With HSE06+SOC, we obtain for InAgTeSe [No. 9] an intrinsic thermopower at 600 K with a scattering rate proportional to the density of states of -688 μV K⁻¹ and an intrinsic thermopower at 900 K with a scattering rate proportional to the density of states of -455 μV K⁻¹.
With HSE06+SOC, we obtain for LiAlGe [F-43m] an intrinsic thermopower at 300 K with a scattering rate proportional to the density of states of 67 μV K⁻¹, an intrinsic thermopower at 600 K with a scattering rate proportional to the density of states of -31 μV K⁻¹ and an intrinsic thermopower at 900 K with a scattering rate proportional to the density of states of -45 μV K⁻¹.
Calculations on AuPrGe [No. 186] with r²SCAN+SOC (remark: The undoped crystal's own electrons and holes change the coefficient by 10 μV/K or more up to 10²¹ per cm³ at 300 K, up to 10²¹ at 600 K and up to 10²¹ at 900 K, and the second set's often at heavier doping and lower temperature too. Those values, of which some even have their sign reversed, hang on the overlap, and on giving electrons and holes the same relaxation time. r2SCAN can close a real gap. In the DFT code and without spin-orbit coupling, HSE06 gives these bands no gap) yield an intrinsic thermopower at 300 K with a scattering rate proportional to the density of states of 33 μV K⁻¹, an intrinsic thermopower at 600 K with a scattering rate proportional to the density of states of 75 μV K⁻¹ and an intrinsic thermopower at 900 K with a scattering rate proportional to the density of states of 79 μV K⁻¹.
With HSE06+SOC, we obtain for SbAsTe$_3$ [No. 12] an intrinsic thermopower at 300 K with a scattering rate proportional to the density of states of 432 μV K⁻¹, an intrinsic thermopower at 600 K with a scattering rate proportional to the density of states of 105 μV K⁻¹ and an intrinsic thermopower at 900 K with a scattering rate proportional to the density of states of -15 μV K⁻¹.
With r²SCAN+SOC, we obtain for ThGa2 [I41/amd] (remark: The undoped crystal's own electrons and holes change the coefficient by 10 μV/K or more up to 10²⁰ per cm³ at 300 K, up to 10²⁰ at 600 K and up to 10²¹ at 900 K, and the second set's often at heavier doping and lower temperature too. Those values hang on the overlap, and on giving electrons and holes the same relaxation time. r2SCAN can close a real gap. HSE06 gives these bands no gap) an intrinsic thermopower at 300 K with a scattering rate proportional to the density of states of 30 μV K⁻¹, an intrinsic thermopower at 600 K with a scattering rate proportional to the density of states of 42 μV K⁻¹ and an intrinsic thermopower at 900 K with a scattering rate proportional to the density of states of 41 μV K⁻¹.
Calculations on SnZnLa [No. 194] with HSE06+SOC yield an intrinsic thermopower at 900 K with a scattering rate proportional to the density of states of -2 μV K⁻¹.
With r²SCAN+SOC, we obtain for CuYSrSe$_2$S [No. 63] an intrinsic thermopower at 900 K with a scattering rate proportional to the density of states of -670 μV K⁻¹.
Calculations on RuLa$_3$I$_3$ [No. 11] with r²SCAN+SOC (remark: The undoped crystal's own electrons and holes change the coefficient by 10 μV/K or more up to 10²⁰ per cm³ at 300 K, up to 10²⁰ at 600 K and up to 10²¹ at 900 K, and the second set's often at heavier doping and lower temperature too. Those values hang on the overlap, and on giving electrons and holes the same relaxation time. r2SCAN can close a real gap. HSE06 gives these bands a gap of 0.14 eV) yield an intrinsic thermopower at 300 K with a scattering rate proportional to the density of states of 16 μV K⁻¹, an intrinsic thermopower at 600 K with a scattering rate proportional to the density of states of 19 μV K⁻¹ and an intrinsic thermopower at 900 K with a scattering rate proportional to the density of states of 27 μV K⁻¹.
With r²SCAN+SOC, we obtain for TaCu$_2$TlS$_4$ [No. 40] an intrinsic thermopower at 900 K with a scattering rate proportional to the density of states of -215 μV K⁻¹.
With r²SCAN+SOC, we obtain for Ca$_3$SiO [No. 74] (remark: The undoped crystal's own electrons and holes change the coefficient by 10 μV/K or more up to 10¹⁸ per cm³ at 600 K and up to 10¹⁹ at 900 K, and the second set's often at heavier doping and lower temperature too. Those values hang on the gap, and on giving electrons and holes the same relaxation time. r2SCAN usually makes a gap too narrow. HSE06 gives these bands a gap of 0.58 eV) an intrinsic thermopower at 300 K with a scattering rate proportional to the density of states of -72 μV K⁻¹, an intrinsic thermopower at 600 K with a scattering rate proportional to the density of states of -30 μV K⁻¹ and an intrinsic thermopower at 900 K with a scattering rate proportional to the density of states of -8 μV K⁻¹.
Calculations on SrLiSb [No. 62] with r²SCAN+SOC (remark: The undoped crystal's own electrons and holes change the coefficient by 10 μV/K or more up to 10¹⁸ per cm³ at 900 K, and the second set's often at heavier doping and lower temperature too. Those values hang on the gap, and on giving electrons and holes the same relaxation time. r2SCAN usually makes a gap too narrow. HSE06 gives these bands a gap of 1.01 eV) yield an intrinsic thermopower at 600 K with a scattering rate proportional to the density of states of 427 μV K⁻¹ and an intrinsic thermopower at 900 K with a scattering rate proportional to the density of states of 298 μV K⁻¹.
Calculations on AgLaSrTe$_2$S [No. 63] with HSE06+SOC yield an intrinsic thermopower at 900 K with a scattering rate proportional to the density of states of -157 μV K⁻¹.
Calculations on HfSr$_2$S$_4$ [No. 55] with r²SCAN+SOC yield an intrinsic thermopower at 900 K with a scattering rate proportional to the density of states of -187 μV K⁻¹.
Calculations on Bi$_4$Ba$_8$H$_2$O [No. 139] with r²SCAN+SOC (remark: The undoped crystal's own electrons and holes change the coefficient by 10 μV/K or more up to 10¹⁸ per cm³ at 600 K and up to 10¹⁹ at 900 K, and the second set's often at heavier doping and lower temperature too. Those values hang on the gap, and on giving electrons and holes the same relaxation time. r2SCAN usually makes a gap too narrow) yield an intrinsic thermopower at 600 K with a scattering rate proportional to the density of states of 82 μV K⁻¹ and an intrinsic thermopower at 900 K with a scattering rate proportional to the density of states of 110 μV K⁻¹.
Calculations on PtGeSeS2 [C2/m] with HSE06+SOC yield an intrinsic thermopower at 900 K with a scattering rate proportional to the density of states of -802 μV K⁻¹.
With HSE06+SOC, we obtain for half-Heusler BiPtSc an intrinsic thermopower at 300 K with a scattering rate proportional to the density of states of -49 μV K⁻¹, an intrinsic thermopower at 600 K with a scattering rate proportional to the density of states of -27 μV K⁻¹ and an intrinsic thermopower at 900 K with a scattering rate proportional to the density of states of -10 μV K⁻¹.